At the DFT-PBEsol level, Th<sub>2</sub>NAsO [P3m1, No. 156] shows a cell volume (5 atoms) of 96.82 Å³.
At the DFT-PBEsol level, HfPbSiGeO<sub>8</sub> [Imm2, No. 44] shows a cell volume (24 atoms) of 260.5 Å³ and a volume per atom of 10.86 Å³.
According to PET-MAD-S 1.6 (machine-learned potential), HfWO<sub>4</sub> [P2<sub>1</sub>, No. 4] has a cell volume (Z = 2) of 130.4 Å³.
According to HSEsol, TiNb<sub>4</sub> [C2/m, No. 12] has a cell volume (10 atoms) of 172.7 Å³.
According to DFT-r2SCAN, Sr3In4O9 [R32] has a cell volume (hexagonal axes, 48 atoms) of 703.9 Å³.
According to PBEsol+D3(BJ), Cs<sub>4</sub>AuAgAs<sub>2</sub> [C2/m, No. 12] has a cell volume (16 atoms) of 503.8 Å³ and a volume per atom of 31.49 Å³.
According to revPBE, CdZn2 [P6/mmm] has a cell volume of 55.06 Å³, a number of atoms in the cell of 3 and a volume per atom of 18.35 Å³.
At the SevenNet-0 (machine-learned potential) level, BaAg<sub>3</sub>Sn [Fmm2, No. 42] (remark: doubtful: it relaxed to a cell whose proportions differ from the given one's by over 8%) shows a cell volume of 534.7 Å³ and a number of atoms in the cell of 20.
At the r2SCAN+rVV10 level, Rb₂Hg₂UI₆ [#12] shows a cell volume (Z = 2) of 991.3 Å³.
At the DFT-r2SCAN level, Ni<sub>11</sub>Ir<sub>24</sub>Sb [Pmmm, No. 47] shows a cell volume (Z = 1) of 479.2 Å³.
At the DFT-PBEsol level, Co<sub>5</sub>Pd [P4/mmm, No. 123] shows a cell volume (Z = 1) of 66.93 Å³.
At the DFT-r2SCAN level, TiIn<sub>2</sub>C [Cmcm, No. 63] shows a cell volume of 293.3 Å³ and a number of formula units Z of 4.